Computed values

- tetragonal HfFePd6 (P4/mmm, No. 123), -2.4% (001) biaxial strain, out-of-plane dimension fixed: rMS-RPBEl near-Fermi-level density of states (DOS, window half-width ≈ 0.2 eV) 0.453 states/eV per atom, near-EF spin polarization -12.52 %, largest single-site spin moment (m_max) 3.452 Bohr magnetons
- MgZn5 (P6/mmm): DFT-r2SCAN wavelength at the reflectance minimum 570 nm, reflectance at the dip 67 %